Simulation summary

* Cs6H2ClF3 (space group Cm): GGA-PBEsol lowest optical phonon at the zone centre (negative if imaginary) 25.28 cm⁻¹, mean electronic relative permittivity 2.692, long-wavelength refractive index (mean over directions) 1.641
* beta-MoO3 (space group P21/c): r²SCAN vibrational free energy (50 K) 76 meV/atom, vibrational free energy (100 K) 74 meV/atom, vibrational free energy (200 K) 65 meV/atom, vibrational free energy (298 K) 50 meV/atom, vibrational free energy (600 K) -33 meV/atom, vibrational free energy (1000 K) -197 meV/atom
* PdLaSr2Ba (space group P4/mmm): r²SCAN reflectance (450 nm) 50 %, reflectance (550 nm) 55 %, reflectance (633 nm) 56 %, reflectance (650 nm) 56 %
* zincblende GeSi (space group F-43m), Gd(Si) defect: r²SCAN with HSE06 band edges unpaired electrons outside 4f shells (charge +1) 0.00, unpaired electrons outside 4f shells (charge 0) 1, unpaired electrons outside 4f shells (charge -1) 0.00
* Sn2TeSe6 (space group C2/m), Fe(Sn) defect, in the growth regime where the defect forms most readily: r²SCAN+rVV10 with HSE06 band edges (remark: further charges may be stable) formation energy with Fermi level at valence band top (charge +1) 0.85 eV, formation energy with Fermi level at valence band top (charge 0) 0.69 eV, formation energy with Fermi level at valence band top (charge -1) 0.99 eV, formation energy with Fermi level at valence band top (charge -2) 1.69 eV
* Ir2S3 (iridium sesquisulfide) (space group Pbcn): HSEsol computed band gap 1.81 eV
* Cs2GeO2 (space group P-1): r²SCAN+rVV10 electrons per atom (filled shells, O 2p) 5.1, band centre from the valence band top (filled shells, O 2p) -3.10 eV
* Yb2O2S (space group P-3m1), at 600 K: r²SCAN median free path (heat carriers) 31 nm, median speed (heat carriers) 2.3 km/s, median lifetime (heat carriers) 13 ps
* IrBiSr2O6 (space group P21/c): r²SCAN electrons per atom (filled shells, Bi 6s) 1.7, band centre from the Fermi level (filled shells, Bi 6s) -9.18 eV, electrons per atom (filled shells, Bi 6p) 1.3, band centre from the Fermi level (filled shells, Bi 6p) -5.31 eV, electrons per atom (filled shells, Ir 5d) 6.4, band centre from the Fermi level (filled shells, Ir 5d) -4.45 eV
* Sr2CuSe3O9 (space group P-1): r²SCAN and HSE06 electronic permittivity 3.21, ionic permittivity 5.35, refractive index 1.79, birefringence 0.054, reflectance below the gap 0.080, electronic polarisability 22.7 Å³ per formula unit
* Ga3PAsSb (space group Cm): PET-OMAD-S (machine-learned potential) volume 23.5 Å³/atom
* CsRb3Se12 (space group P1): GW (G0W0 from r²SCAN) computed band gap 2.45 eV
* Cs2AgYCl6 (space group Fm-3m), on the lattice of Cs2AgSbCl6: HSE06+BSE binding energy of the lowest direct exciton 1.916 eV, energy of the lowest bright exciton 4.613 eV, refractive index at 589 nm with excitons 1.845
* YPt2Ga2 (space group P4/nmm): r²SCAN field gradient Vzz (Y) 4.94 ×10²¹ V/m², field gradient's asymmetry (Y) 0.00
* film of Fm-3m CaO(100) on F-43m BeS(100): r²SCAN+rVV10 work of separation 1.76 J/m², shortest distance across 1.55 Å, interface dipole -2.86 eV
* Ga4As3Sb (space group P-4m2), using the In4As3Sb cell parameters: PET-OMAD-S (machine-learned potential) shear modulus (Hill average) 25.93 GPa, Young's modulus (Hill average) 52.63 GPa, elastic constant C11 53.65 GPa, elastic constant C12 -3.46 GPa, elastic constant C13 3.78 GPa, elastic constant C33 47.11 GPa
* InCo2Ti3 (space group P4/mmm): r²SCAN interband ε2 (3 eV) 23, interband ε2 (5 eV) 11
* Rb3Tl2PuO6 (space group C2/m): r²SCAN+U computed least direct gap 2.13 eV, computed band gap with spin-orbit coupling 1.86 eV
* Na3ScF6 (sodium hexafluoroscandate) (space group Fm-3m): LDA computed smallest direct gap 5.615 eV
* Ti2CuSe4 (space group Fd-3m): r²SCAN field gradient's asymmetry (Se) 0.00
* (100) rocksalt erbium phosphide surface, outermost layer ErP, subsurface ErP: r²SCAN tensile surface stress averaged over directions 1.5 N/m
* ScMn2BC (space group Cmcm): r²SCAN formation energy -0.41 eV/atom
* Ti(10-11)/ZrNCl monolayer contact: r²SCAN+rVV10 (remark: the sheet didn't stay whole) unrelaxed work of separation 1.483 J/m², spacing 2.201 Å, work function of the contact 4.217 eV, change of vacuum level on adding the sheet 0.157 eV
* BiCaS2Cl (space group C2/m): HSE06 computed least direct gap 3.07 eV, computed band gap with spin-orbit coupling 2.31 eV, computed least direct gap with spin-orbit coupling 2.45 eV
* Gd3Y5O12 (space group P1): r²SCAN volume 15.2 Å³/atom
* IrF3 (iridium trifluoride) (space group R-3c): HSE06 computed least direct gap 3.35 eV, computed band gap with spin-orbit coupling 3.11 eV, computed least direct gap with spin-orbit coupling 3.18 eV
* K2NiF4-type Ca2GeO4 (space group I4/mmm), O vacancy, site 4e at 0 0 0.16: HSE06 (remark: further charges may be stable) transition level above valence band (+2/0) 3.15 eV, transition level below conduction band (+2/0) 1.93 eV
* YAlO3 (yttrium orthoaluminate) (space group Pmc21): r²SCAN (remark: doubtful) mean electron effective mass 0.89 m_e
* MoN2 (molybdenum dinitride) (space group P-6m2), substitutional vanadium impurity at the Mo site, 1-in-12 replacement: HSE06 computed widest gap near the Fermi level 1.108 eV, computed gap between filled and empty levels 0.000 eV
* CrLa2SbO7 (space group Imma): r²SCAN+U mean Bader basin volume (La) 17.7 Å³, mean Bader basin volume (Cr) 8.4 Å³, mean Bader basin volume (Sb) 9.2 Å³, mean Bader basin volume (O) 13.3 Å³
* CsRh2As2 (space group I4/mmm), (101) surface, 7.7 Å film: PBEsol+DMFT largest lasting moment of a d shell in the paramagnet 0.132 μB, largest instantaneous moment of a d shell 1.225 μB, mass enhancement of the quasiparticles 1.102
* (100) CoBaSi surface (space group P4/nmm), 3.9 Å thick layer: MACE-MPA-0 (machine-learned potential) surface energy 0.77 J/m2